With r²SCAN, we obtain for YNb3Fe8 in P3m1 a total magnetization per formula unit of 16.47 μ_B.